Calculated properties

r2SCAN+rVV10 predicts that monoclinic C4H6Cl4Cu4N4 in P2_1/c, #14 has a distance to the convex hull of 222 meV per atom, a cohesive energy of the solid of 4.12 eV atom⁻¹ and a theoretical density of 3.03 g cm⁻³.